Computed values

Ta3Mo8 intermetallic (C2/m, #12)
functional: r2SCAN meta-GGA
bare plasma frequency ω_pl: 6.53 eV
rms Fermi velocity ⟨v_F²⟩^(1/2): 7.74 ×10⁵ m/s
bulk resistivity × electron mean free path: 9.38 ×10⁻¹⁶ Ω m²
minimum plasma frequency: 6.26 eV
largest principal plasma frequency: 6.79 eV
product of resistivity and electron mean free path along the most favourable axis: 8.85 ×10⁻¹⁶ Ω m²

scandium nickel iridium silicide ScNiIrSi3 (I4/mmm, #139)
functional: r2SCAN meta-GGA
bare plasma frequency ω_pl: 3.57 eV
rms Fermi velocity ⟨v_F²⟩^(1/2): 4.65 ×10⁵ m/s
bulk resistivity × electron mean free path: 18.5 ×10⁻¹⁶ Ω m²
minimum plasma frequency: 2.87 eV
largest principal plasma frequency: 3.88 eV
product of resistivity and electron mean free path along the most favourable axis: 15.7 ×10⁻¹⁶ Ω m²

Sc6AgGa3 intermetallic (P21/m, #11)
functional: r2SCAN meta-GGA
bare plasma frequency ω_pl: 1.58 eV
rms Fermi velocity ⟨v_F²⟩^(1/2): 1.67 ×10⁵ m/s
bulk resistivity × electron mean free path: 36.0 ×10⁻¹⁶ Ω m²
minimum plasma frequency: 1.42 eV
largest principal plasma frequency: 1.78 eV
product of resistivity and electron mean free path along the most favourable axis: 28.9 ×10⁻¹⁶ Ω m²

TbPdTl intermetallic (P-62m, #189)
functional: r2SCAN meta-GGA
bare plasma frequency ω_pl: 3.50 eV
rms Fermi velocity ⟨v_F²⟩^(1/2): 3.55 ×10⁵ m/s
bulk resistivity × electron mean free path: 18.3 ×10⁻¹⁶ Ω m²
minimum plasma frequency: 2.69 eV
largest principal plasma frequency: 4.73 eV
product of resistivity and electron mean free path along the most favourable axis: 9.83 ×10⁻¹⁶ Ω m²

erbium cobalt germanide ErCoGe (Pnma, #62)
functional: r2SCAN meta-GGA
bare plasma frequency ω_pl: 1.38 eV
rms Fermi velocity ⟨v_F²⟩^(1/2): 1.78 ×10⁵ m/s
bulk resistivity × electron mean free path: 52.6 ×10⁻¹⁶ Ω m²
minimum plasma frequency: 1.38 eV
largest principal plasma frequency: 1.39 eV
product of resistivity and electron mean free path along the most favourable axis: 50.9 ×10⁻¹⁶ Ω m²

VPt6Zn intermetallic (P4/mmm, #123)
functional: r2SCAN meta-GGA
bare plasma frequency ω_pl: 4.09 eV
rms Fermi velocity ⟨v_F²⟩^(1/2): 3.44 ×10⁵ m/s
bulk resistivity × electron mean free path: 10.8 ×10⁻¹⁶ Ω m²
minimum plasma frequency: 3.19 eV
largest principal plasma frequency: 4.47 eV
product of resistivity and electron mean free path along the most favourable axis: 9.22 ×10⁻¹⁶ Ω m²

CaNiIn4 intermetallic (Cmcm, #63)
functional: r2SCAN meta-GGA
bare plasma frequency ω_pl: 5.05 eV
rms Fermi velocity ⟨v_F²⟩^(1/2): 8.12 ×10⁵ m/s
bulk resistivity × electron mean free path: 16.5 ×10⁻¹⁶ Ω m²
minimum plasma frequency: 4.04 eV
largest principal plasma frequency: 5.93 eV
product of resistivity and electron mean free path along the most favourable axis: 12.5 ×10⁻¹⁶ Ω m²

MgCuIn intermetallic (P-62m, #189)
functional: r2SCAN meta-GGA
bare plasma frequency ω_pl: 6.20 eV
rms Fermi velocity ⟨v_F²⟩^(1/2): 9.36 ×10⁵ m/s
bulk resistivity × electron mean free path: 12.9 ×10⁻¹⁶ Ω m²
minimum plasma frequency: 5.88 eV
largest principal plasma frequency: 6.78 eV
product of resistivity and electron mean free path along the most favourable axis: 11.0 ×10⁻¹⁶ Ω m²

magnesium gold antimonide MgAu2Sb (P4/mmm, #123)
functional: r2SCAN meta-GGA
bare plasma frequency ω_pl: 5.83 eV
rms Fermi velocity ⟨v_F²⟩^(1/2): 9.72 ×10⁵ m/s
bulk resistivity × electron mean free path: 14.9 ×10⁻¹⁶ Ω m²
minimum plasma frequency: 3.57 eV
largest principal plasma frequency: 6.68 eV
product of resistivity and electron mean free path along the most favourable axis: 11.6 ×10⁻¹⁶ Ω m²

Y2Ni4Al5 (Fmmm)
functional: r2SCAN meta-GGA
bare plasma frequency ω_pl: 3.29 eV
rms Fermi velocity ⟨v_F²⟩^(1/2): 4.15 ×10⁵ m/s
bulk resistivity × electron mean free path: 20.1 ×10⁻¹⁶ Ω m²
minimum plasma frequency: 2.89 eV
largest principal plasma frequency: 3.57 eV
product of resistivity and electron mean free path along the most favourable axis: 17.5 ×10⁻¹⁶ Ω m²

ScPd14Au (P4/mmm)
functional: r2SCAN meta-GGA
bare plasma frequency ω_pl: 4.59 eV
rms Fermi velocity ⟨v_F²⟩^(1/2): 3.15 ×10⁵ m/s
bulk resistivity × electron mean free path: 9.09 ×10⁻¹⁶ Ω m²
minimum plasma frequency: 4.09 eV
largest principal plasma frequency: 4.82 eV
product of resistivity and electron mean free path along the most favourable axis: 8.47 ×10⁻¹⁶ Ω m²

HfCuAl intermetallic (Imma, #74)
functional: r2SCAN meta-GGA
bare plasma frequency ω_pl: 3.96 eV
rms Fermi velocity ⟨v_F²⟩^(1/2): 4.14 ×10⁵ m/s
bulk resistivity × electron mean free path: 14.2 ×10⁻¹⁶ Ω m²
minimum plasma frequency: 3.71 eV
largest principal plasma frequency: 4.37 eV
product of resistivity and electron mean free path along the most favourable axis: 12.1 ×10⁻¹⁶ Ω m²